DFT results

Crystal; Symmetry; Case; Method; Relative contribution of acoustic phonons to the resistivity for conduction electrons, to the nearest 5 per cent [%]; DOS effective mass m*d of electrons with HSE06 band energies [m_e]; Hole mobility μh along the most favorable axis, calculated with full matrix elements [cm²/(V s)]; in-plane hole mobility (ab plane of a tetragonal, trigonal or hexagonal crystal) [cm²/(V s)]; Product of the hole mobility and the 3/2 power of the relative DOS effective mass [cm²/(V s)]; Hole transport lifetime τtr [fs]
Cd2SiS4; I-4, no. 82; carriers: both; PBEsol, with HSE06's band energies; 5; 0.26; 19; 19; 44; 8